BiCaFrCl6 [P312] was studied in r²SCAN+rVV10, where its electron density-of-states effective mass equals 2.1 mₑ, its conduction-band effective DOS at 300 K equals 7.7e+19 cm^-3, its energy separation to the next conduction band equals 0.26 eV, its hole effective mass equals 13 mₑ, its density of states effective mass of holes equals 11 mₑ and its effective density of states in the valence band at 300 K equals 9.1e+20 cm^-3.